Calculated properties

compound	symmetry	system	functional	remark	result
bismuth sulfate (Bi2(SO4)3)	#148	(01-12) facet, O-terminated, with O, O, O and 2 S beneath, from the bulk band edges	DFT-r2SCAN	-	surface IP 7.95 eV
(100)-oriented CoVO4 surface	#12	16.6 Å thick film	BEEF-vdW	-	surface IP 7.98 eV
indium monoselenide (InSe)	#87	(100) facet	r2SCAN+rVV10	-	surface IP 5.58 eV
YVO4	I41/amd	(101) surface, ending in Y over 2 O, from the bulk band edges	DFT-r2SCAN	-	surface IP 6.02 eV
BaSr3S4	P4/mmm	(110) surface, 6.1 Å film	DFT-PBEsol	-	surface IP 4.26 eV
(11-20)-oriented NaLi4NBr2 surface	#166	7.6 Å thick film	DFT-PBEsol	-	surface IP 3.46 eV
Na2UO2(BO3)	#63	(110) facet, O-terminated, with U beneath, from the bulk band edges	DFT-HSE06	-	surface IP 5.15 eV
PbZnSeTe	-	nanosheet, 2L, θ = 180°, Se-over-hollow registry	HSE06+D3	doubtful	IP 5.73 eV
magnesium chromate (MgCrO4)	#12	(010) facet, terminated by 2 O (out of 6 O), with Mg, Cr, 4 O (out of 6 O) and Mg2Cr2O4 beneath, from the bulk band edges	DFT-HSE06	-	surface IP 8.24 eV
RbNaO	P4/nmm	(001) surface, ending in Rb over O, from the bulk band edges	DFT-r2SCAN	The ionisation energy lies outside the usual range, so it may be wrong	surface IP 1.61 eV
(11-20)-oriented Mg2Cd3S3Se2 surface	#160	6.2 Å thick film	PBEsol+D3	-	surface IP 5.69 eV
(210)-oriented Cd4BeTe5 surface	#82	-	DFT-r2SCAN	-	surface IP 5.53 eV
(010)-oriented alpha-silver(II) fluoride surface	#61	F-terminated, with Ag beneath, from the bulk band edges	DFT-HSE06	-	surface IP 9.13 eV
(01-12)-oriented delafossite LuAgO2 surface	#166	O-terminated, with LuAg beneath, from the bulk band edges	DFT-r2SCAN	-	surface IP 5.47 eV
(100)-oriented MgP2 surface	#96	terminated by 2 P, with Mg beneath, from the bulk band edges	DFT-r2SCAN	-	surface IP 5.49 eV
(100)-oriented defect chalcopyrite CdAl2Te4 surface	#82	-	r2SCAN+rVV10	-	surface IP 5.61 eV